Calculated properties

r²SCAN+rVV10 run on orthorhombic Sr-Pt-Bi compound SrPtBi2 in Cmcm finished: 4d-projected local density of states at the Fermi level per eV per strontium atom = 0.20, 5d-projected local density of states at the Fermi level per eV per platinum atom = 0.24, 6s-projected local density of states at the Fermi level per eV per bismuth atom = 0.035, 6p-projected local density of states at the Fermi level per eV per bismuth atom = 0.33
r²SCAN+rVV10 run on K3Ag2Br7 in I4/mmm finished: 4d-projected local density of states at the Fermi level per eV per silver atom = 0.29, 4p-projected local density of states at the Fermi level per eV per bromine atom = 0.21